At the r2SCAN+rVV10 with HSE06 band edges level, Te on Mo's site in CdMoTeO6 [P-421m] shows a zero-phonon energy for hole capture at a centre of charge -2 of 2.20 eV, a Franck–Condon shift for hole capture at charge -2 of 0.56 eV, an average phonon energy for hole capture in charge state -2 of 45 meV, a S (Huang–Rhys, lower bound) for h⁺ capture at q = -2 of 12.6, a classical barrier ΔEb for non-radiative hole capture in the -2 charge state of 1.19 eV and an emission maximum assuming radiative hole capture by a center of charge -2 of 1.64 eV.